Compound & Space group & Theory & Nb 4d projected DOS at the Fermi level (states/eV per Nb atom) & Ge 4s projected DOS at the Fermi level (states/eV per Ge atom) & Ge 4p projected DOS at the Fermi level (states/eV per Ge atom) & Si 3p projected DOS at the Fermi level (states/eV per Si atom) & Sb 5s projected DOS at the Fermi level (states/eV per Sb atom) & Sb 5p projected DOS at the Fermi level (states/eV per Sb atom) \\
\hline
Nb2GeSiSb2 & P-4m2 & r2SCAN & 0.38 & 0.005 & 0.039 & 0.042 & 0.007 & 0.071 \\